First-principles data

1. alpha-Al2O3, C atom occupying an Al lattice site next to interstitial H (C_Al–H_i): HSE06 (remark: C_Al–H_i(+2) may not be converged) pairing energy (positive = bound) for C_Al[+] + H_i[+] → (C_Al–H_i)[2+] 1.18 eV
2. monoclinic ZrO2, Ge atom occupying a Zr lattice site next to a Ge atom occupying a Zr lattice site (Ge_Zr–Ge_Zr): HSE06 pairing energy (positive = bound) for Fermi level at the host's own trapped hole's level 0.15 eV, pairing energy (positive = bound) for Fermi energy at mid-gap 0.41 eV, pairing energy (positive = bound) for Fermi energy at the conduction band edge -0.39 eV, pairing energy (positive = bound) for neutral defects 0.41 eV
3. monoclinic HfO2 (space group P21/c), Al atom occupying a Hf lattice site next to a N atom occupying an O lattice site (Al_Hf–N_O): PBE0 (remark: Al_Hf–N_O(+4) has rearranged away from the named sites) pairing energy (positive = bound) for Al_Hf[0] + N_O[4+] → (Al_Hf–N_O)[4+] 3.24 eV
4. BN (space group F-43m), Be atom occupying a B lattice site next to a Be atom occupying a B lattice site (Be_B–Be_B): HSE06 pairing energy (positive = bound) for Fermi energy at mid-gap -0.80 eV, pairing energy (positive = bound) for Fermi energy at the conduction band edge -0.80 eV
5. InGaZnO4 (space group P2/m), N on O's site next to Zn on Ga's site, an ordered alloy: HSE06 (remark: the host may rearrange around N_O–Zn_Ga(+2); the host may rearrange around N_O(+3); N_O(+3) may not be converged) pairing energy (positive = bound) for N_O[3+] + Zn_Ga[-] → (N_O–Zn_Ga)[2+] 1.78 eV
6. ordered Hf0.5Zr0.5O2 (space group Pc), Al atom occupying a Zr lattice site next to a Ta atom occupying a Hf lattice site (Al_Zr–Ta_Hf), ordered arrangement of the alloy atoms: PBE0 (remark: some electrons of Al_Zr–Ta_Hf(-5) may be the host's own; Al_Zr–Ta_Hf(-5) may not be converged; some electrons of Ta_Hf(-4) may be the host's own) pairing energy (positive = bound) for Al_Zr[-] + Ta_Hf[4-] → (Al_Zr–Ta_Hf)[5-] -0.23 eV
7. GaN, Mn atom occupying a Ga lattice site next to interstitial F (Mn_Ga–F_i): r²SCAN (remark: Mn_Ga–F_i can rearrange into a lower defect; F_i can rearrange into a lower defect) pairing energy (positive = bound) for Mn_Ga[+] + F_i[+] → (Mn_Ga–F_i)[2+] 1.29 eV, pairing energy (positive = bound) for Mn_Ga[+] + F_i[0] → (Mn_Ga–F_i)[+] 1.56 eV, pairing energy (positive = bound) for Mn_Ga[+] + F_i[-] → (Mn_Ga–F_i)[0] 1.29 eV, pairing energy (positive = bound) for Mn_Ga[0] + F_i[-] → (Mn_Ga–F_i)[-] 1.09 eV, pairing energy (positive = bound) for Mn_Ga[-] + F_i[-] → (Mn_Ga–F_i)[2-] -0.26 eV
8. rutile TiO2 (space group P42/mnm), Ga on Ti's site next to Ga on Ti's site: HSE06 (remark: sensitive to the host's soft mode; Ga_Ti–Ga_Ti can rearrange into a lower defect) pairing energy (positive = bound) for Fermi level at the host's own trapped hole's level 0.16 eV, pairing energy (positive = bound) for Fermi energy at mid-gap 0.14 eV, pairing energy (positive = bound) for Fermi level at the host's own trapped electron's level 0.14 eV, pairing energy (positive = bound) for neutral defects 0.29 eV